Compound, Space group, Theory, Remark, Enthalpy of mixing ΔH_mix from the Cm end members BeZn3SeTe3 and BeCd3SeTe3 [meV atom⁻¹]
BeZnCd2SeTe3, "Cm, No. 8", r²SCAN+rVV10, doubtful: it includes the strain energy of another functional's geometry, 8.372